Computed values

Calculations on ordered Ba2SiTe2.5Se1.5 (space group P1) with r2SCAN+SOC yield an undoped electrical conductivity over relaxation time along the best-conducting direction at 900 K of 0.00031 ×10¹⁸ per Ω m s, an undoped electrical conductivity over relaxation time along the second principal axis at 900 K of 0.00028 ×10¹⁸ per Ω m s and a relaxation-time-normalized conductivity at 900 K (undoped, third-highest principal value) of 6.9e-05 ×10¹⁸ per Ω m s.

With r2SCAN+rVV10, we obtain for Sr4As2O (space group I4/mmm) a basal-plane hole effective mass of 0.94 mₑ and a m_h* along c of 1.1 mₑ.

Calculations on ScTaFe4 (space group F-43m) with r²SCAN yield a L* of 82, a CIELAB a* of 0.00, a CIELAB b* (+ yellow, − blue) of 4 and a chroma C* of 4.

With r2SCAN+rVV10, we obtain for ordered Ta0.5Nb0.5S2 (space group P-6m2) a product of resistivity and electron mean free path along the least favourable axis of 82.9 ×10⁻¹⁶ Ω m² and a spin polarisation of the current of 15 %.

With r2SCAN+rVV10 with HSE06 band edges, we obtain for a Mo-for-As substitution in KLi2AsSe4 (space group I-42m) (remark: further charges may be stable) a 0–0 transition energy for hole capture starting from charge state 0 of 1.03 eV, a Franck-Condon shift d_FC for capture of a hole by a center of charge 0 of 0.27 eV, an average phonon energy for hole capture in charge state 0 of 34 meV, a Huang–Rhys factor (lower bound) for hole capture in the 0 charge state of 7.8, a classical activation energy for non-radiative capture of a hole by the defect with charge 0 of 0.54 eV and an emission peak energy for radiative hole capture in charge state 0 of 0.76 eV.

With r²SCAN, we obtain for Ti3Se5 (space group C2/c) ([010] axis strained uniaxially by +3.6%) a D(E) averaged from about 0.4 eV below to about 0.4 eV above E_F of 0.698 states/eV per atom, an elastic strain energy of 8.027 meV per atom and a uniaxial stress (+ tensile, − compressive) of 3.576 GPa.

Calculations on BeCu2GeS4 (space group Aem2) with HSE yield an E_form of -0.61 eV atom⁻¹.

Calculations on BaCoF4 (space group Cc) with r2SCAN+U yield a mean Ba Bader volume of 23.5 Å3, a mean Co Bader volume of 9.1 Å3 and a mean F Bader volume of 14.3 Å3.

Calculations on W32Mo32Ni (space group Cm) (spin-paired calculation) with r²SCAN yield an E_form of 0.10 eV atom⁻¹.

With r²SCAN, we obtain for LaCoRuB2 (space group I-4m2) a L* of 73, a CIELAB a* of -2, a CIELAB b* (+ yellow, − blue) of 8 and a chroma C* of 9.

Calculations on SrAg2GaSn (space group Imm2) with r²SCAN yield a θ_D^el of 210.4 K.

With r2SCAN+rVV10, we obtain for AlTeSe4 (space group P2/m) a partial DOS of Al 3p states at E_F per eV and Al atom of 0.009, a partial DOS of Te 5s states at E_F per eV and Te atom of 0.21, a partial DOS of Te 5p states at E_F per eV and Te atom of 0.042 and a partial DOS of Se 4p states at E_F per eV and Se atom of 0.36.